| Compound | Symmetry | Case | Method | Remark | Result |
|---|---|---|---|---|---|
| orthorhombic ScMoO4 | #60 | - | DFT-HSE06 | - | theoretical band gap 1.40 eV |
| TaNb2In | P2/m | 1 + 1 superlattice | r2SCAN-L | - | density of states within about 0.4 eV of the Fermi level 0.713 states/eV per atom |
| interfacial Al occupying the Ga site at the Pd(001)/GaAs(001) contact | - | sheet concentration of 1.56×10¹⁴ atoms/cm² | DFT-HSE06 | an idealized interface; the same calculation in r2SCAN failed its lab check on Si and Ge | energy relative to the main interface site (in place of Ga, in the interior of GaAs) 0.22 eV; energy relative to the main interface site (in place of Ga, in the third atomic layer of GaAs) 0.22 eV; energy relative to the main interface site (in place of Ga, in the first atomic layer of GaAs) 0.00 eV |
| R-3m Ge4As2Te7(0001) on Fd-3m MgSc2S4(110) | - | - | r2SCAN+rVV10 | - | work of separation 0.33 J/m²; shortest distance across 2.95 Å; interface dipole -0.16 eV |